Calculated properties

When a neutral vacancy on the nickel sublattice (V_{Ni}) (site 1 of 5) in molybdenum nickel germanide MoNi14Ge (space group P4/mmm) (32 atoms per supercell, pure elements as reference) is calculated with PET-OMat-S (machine-learned potential), the defect formation enthalpy ΔHf is 1.36 eV.